First-principles data

| Compound | Space group | Functional | Result |
|---|---|---|---|
| LiSb3O4Br2 | Amm2, #38 | DFT (r2SCAN) | electrons per atom (filled shells, Sb 5s) 1.7; band centre from the valence band top (filled shells, Sb 5s) -6.91 eV; electrons per atom (filled shells, Sb 5p) 1.5; band centre from the valence band top (filled shells, Sb 5p) -4.39 eV; electrons per atom (filled shells, O 2p) 5.0; band centre from the valence band top (filled shells, O 2p) -4.16 eV |
| spinel zinc gallium oxide | - | DFT (r2SCAN) | nearest neighbours (Zn–O) 1.97 Å; nearest neighbours (Ga–O) 1.99 Å |
| Fe2Rh5Ge | Pbam | DFT (r2SCAN) | calculated band gap 0.00 eV |
| AgCu3Sc4 | Pmmm, #47 | DFT (r2SCAN) | interband ε2 (3 eV) 8.2; interband ε2 (5 eV) 8.2 |
| cubic Rb2Se(110)/orthorhombic LiC(101) interface | - | r²SCAN+rVV10 with HSE06 band edges | valence offset (film less substrate) 2.18 eV; conduction offset (film less substrate) 0.166 eV |
| V2HfN | P4/nmm, #129 | DFT (PBEsol) | density of states within about 0.2 eV of the Fermi level 0.797 states/eV per atom; shear modulus (Hill average) 72.94 GPa; Young's modulus (Hill average) 197.7 GPa; elastic constant C11 374.2 GPa; elastic constant C12 194.9 GPa; elastic constant C13 134.1 GPa |
| SrCu2GeSe4 | Ama2 | DFT (r2SCAN) | isochoric specific heat at 298 K 0.316 J/(g K) |
| SnZnSeTe | Pm | hybrid DFT (HSE06) | calculated band gap 0.47 eV |
| Pt5CoMo2 | Amm2, #38 | DFT (r2SCAN) | energy of formation -0.20 eV/atom |
| ZrNbGe | Pnma | DFT (r2SCAN) | absorption of a small sphere in water (400 to 700 nm) 13 μm²/μm³; absorption of a small sphere in water (700 to 1350 nm) 4.6 μm²/μm³ |
| InAt | Fm-3m | DFT (PBEsol) | hole mass (harmonic mean over directions) 0.131 m_e; shear modulus (Hill average) 7.75 GPa; Young's modulus (Hill average) 20.34 GPa; elastic constant C11 48.93 GPa; elastic constant C12 2.64 GPa |
| FeScSi2 | Pbam, #55 | DFT (r2SCAN) | log moment slope with log volume 3.09; hydrostatic bulk modulus 123 GPa |